{"formula": "Pd6Zn5Al", "sg": "Immm", "xc": "r²SCAN", "C_abs/V of a small sphere in water (400–700 nm) [μm²/μm³]": 27, "C_abs/V of a small sphere in water (700–1350 nm) [μm²/μm³]": 4.9}
{"formula": "ScNi4Cu", "sg": "F-43m", "xc": "HISS", "cell volume per atom [Å³ per atom]": 12}
{"formula": "BiSc3S6", "sg": "P21/m", "xc": "r²SCAN+rVV10", "cell volume per atom [Å³ per atom]": 21}
{"formula": "GaSi3C3N", "sg": "Pm", "xc": "r²SCAN", "maximum phonon wavenumber [1/cm]": 972, "highest long-wavelength LO phonon frequency ωLO [1/cm]": 972, "first moment of the normalized phonon density of states [1/cm]": 559, "first-moment Debye temperature [K]": 1072, "maximum phonon gap [1/cm]": 7, "energy of zero-point lattice vibrations [meV/atom]": 103.9}